crystal	symmetry	case	functional	remark	result
Zr2Si0.25Ir0.75	No. 140	disordered solid solution	r²SCAN	-	mixing energy per atom (ΔE_mix) 35.1 meV atom⁻¹; Ω (regular solution model) 0.562 eV per shared site; total spin moment per atom 0.00 μB per atom; D_calc 9.25 g cm⁻³; relative volume deviation from Vegard's law -0.8 %
ZrTiAuN	No. 63	-	r²SCAN	-	imaginary part of the dielectric constant due to interband transitions at 0.5 eV 59; imaginary part of the dielectric constant due to interband transitions at 0.75 eV 41; imaginary part of the dielectric constant due to interband transitions at 1 eV 31; imaginary part of the dielectric constant due to interband transitions at 1.25 eV 32; imaginary part of the dielectric constant due to interband transitions at 1.5 eV 28; imaginary part of the dielectric constant due to interband transitions at 2 eV 18
CaIn2Ga	No. 123	-	r²SCAN	-	second-order elastic constant C11 81.1 GPa; second-order elastic constant C12 29.7 GPa; second-order elastic constant C13 27.7 GPa; second-order elastic constant C33 70.6 GPa; second-order elastic constant C44 31.1 GPa; second-order elastic constant C66 31.4 GPa
A15 Nb3Os	Pm-3n	-	r²SCAN	-	B_0 237 GPa
Sr6NiPd	No. 163	-	r²SCAN	-	volume per atom 42 Å³ per atom
Hf3ZrNi2	Fmm2	-	r²SCAN	-	plasma energy ħω_p 2.25 eV; square root of the mean-square Fermi velocity 2.22 ×10⁵ m/s; ρλ 23.6 ×10⁻¹⁶ Ω m²; ω_p,min 2.16 eV; maximum Drude plasma frequency 2.33 eV; figure of merit ρλ along the optimal transport axis 22.5 ×10⁻¹⁶ Ω m²
Ca4Nb2O9	P21/c	N on O's site, site 4e at 0.48 0.21 0.22	HSE	further charges may be stable	trap level E_t − E_v (3+/2+) 1.67 eV; trap depth E_c − E_t (3+/2+) 3.28 eV; trap level E_t − E_v (2+/+) 2.22 eV; trap depth E_c − E_t (2+/+) 2.73 eV; trap level E_t − E_v (+/-) 2.29 eV; trap depth E_c − E_t (+/-) 2.66 eV
BaPb4Te5	Immm	-	r²SCAN	doubtful	directionally averaged hole effective mass (harmonic mean) 0.190 m₀
ThSiO4	P21/c	-	r²SCAN	-	magnetic moment 0.0 μB per atom
HgP2	P-3m1	-	r²SCAN+rVV10	with spin-orbit coupling	energy relative to competing phases 60 meV atom⁻¹
Pd9Al2Sn	No. 123	-	r²SCAN	-	imaginary part of the dielectric constant due to interband transitions at 3 eV 13; imaginary part of the dielectric constant due to interband transitions at 5 eV 5.7
(10-11)-oriented Ir2B surface	No. 194	-	r²SCAN	-	workfunction 5.4 eV